Ti₂CaO₄ (space group I4₁/a, No. 88) by r2SCAN+U -> bulk over shear modulus 4.13, longitudinal sound speed 7.21 km/s, transverse sound speed 3.09 km/s, mean sound speed 3.49 km/s, Debye temperature 446 K, minimum lattice thermal conductivity 1.4 W/(m K)
Y₅PSe₅ (space group C2/m, No. 12) by r2SCAN+rVV10 -> plasma frequency 3.61 eV, rms Fermi velocity 6.73 ×10⁵ m/s, resistivity times mean free path 26.2 ×10⁻¹⁶ Ω m², lowest plasma frequency 3.10 eV, highest plasma frequency 4.04 eV, resistivity times mean free path along best axis 22.1 ×10⁻¹⁶ Ω m²